First-principles data

## orthorhombic RbClO4, holes
HSE06+SOC results
remark: The holes are so heavy that they may hop rather than move in bands, which the calculation assumes
Seebeck coefficient (1e+18 cm⁻³ doping, 600 K): 905 μV/K
Seebeck coefficient (1e+19 cm⁻³ doping, 600 K): 706 μV/K
Seebeck coefficient (1e+20 cm⁻³ doping, 600 K): 508 μV/K
Seebeck coefficient (1e+21 cm⁻³ doping, 600 K): 310 μV/K